formula & symmetry & functional & result \\
\hline
benitoite-type BaTiSi$_3$O$_9$ & - & HSEsol & unit cell volume 367.1 Å³; number of atoms in the cell 28; volume per atom 13.11 Å³ \\
P2Se5 & P21/c & OFR2 & unit cell volume 739.8 Å³; number of formula units Z 4 \\
Li2AgBiCl6 & R3 & r2SCAN & unit cell volume (hexagonal axes, 30 atoms) 696.0 Å³ \\
hexagonal WMoSe$_4$ & P-6m2 & rev-vdW-DF2 & volume of the unit cell (6 atoms) 123.4 Å³; volume per atom 20.57 Å³ \\
hexagonal BaGe$_5$ & P6/mmm & r2SCAN & cell volume V 137.6 Å³; number of atoms in the cell 6 \\
Lu2Cr3O12 & P1 & r²SCAN+U & conventional cell volume 295.0 Å³; number of atoms in the cell 17 \\
RbNpPo2 & R-3m & r²SCAN+rVV10 & cell volume V (hexagonal axes, 12 atoms) 496.6 Å³ \\
LiGaS2 & Pna21 & PBEsol & cell volume (Z = 4) 322.7 Å³ \\